DFT results

Task: estimate the r²SCAN+rVV10 result for LuHCl (P4/nmm).
Answer: volume of the conventional unit cell 94.20 Å³ and number of formula units Z 2

Q: What does r2SCAN give for NbP (P-6m2)?
A: The cell volume (Z = 1) is 32.04 Å³.

Q: What does optB88-vdW give for SnInAg8Au2 (Cm)?
A: The unit-cell volume (24 atoms) is 454.7 Å³.

Task: estimate the PBE result for Ga5Ba (P6/mmm).
Answer: volume of the unit cell 139.2 Å³ and number of formula units Z 1

Q: What does HSE06 give for GeSiH2 (P-3m1)?
A: The volume of the conventional unit cell is 162.2 Å³ and the number of formula units Z is 2.

Task: estimate the LDA result for AlGaN2 (P3m1).
Answer: conventional cell volume 85.59 Å³, number of formula units Z 2 and volume per atom 10.70 Å³

Task: estimate the r2SCAN result for Rh3Se4 (C2/m).
Answer: unit cell volume 260.5 Å³ and number of atoms in the cell 14

Q: What does r²SCAN+rVV10 give for Ca2P2Se6 (P21/c)?
A: The cell volume is 494.4 Å³ and the number of atoms in the cell is 20.

Q: What does r²SCAN+rVV10 give for C8H2Mn2O6 (R-3)?
A: The volume of the unit cell (hexagonal axes, 162 atoms) is 4163 Å³.

Task: estimate the SevenNet-0 (machine-learned potential) result for KNaGa2O4 (P-1).
Answer: volume of the unit cell 284.3 Å³, number of atoms in the cell 24 and volume per atom 11.85 Å³

Q: What does r2SCAN give for CuSe2 (Pa-3)?
A: The cell volume V (12 atoms) is 230.5 Å³.

Task: estimate the PBEsol result for AlAgO2 (R-3m).
Answer: conventional cell volume (hexagonal axes, 12 atoms) 124.5 Å³ and volume per atom 10.38 Å³

Task: estimate the optB88-vdW result for W5B21 (P63/m).
Answer: volume of the conventional unit cell (Z = 2) 448.2 Å³

Task: estimate the r2SCAN result for Ni3AlSn (P63/mmc).
Answer: cell volume (10 atoms) 138.2 Å³

Task: estimate the AM05 result for CaAl2Te4 (I422).
Answer: unit cell volume 433.9 Å³ and number of atoms in the cell 14

Q: What does BLYP give for cubic perovskite CdCsBr3 (Pm-3m)?
A: The conventional cell volume is 189.0 Å³ and the number of formula units Z is 1.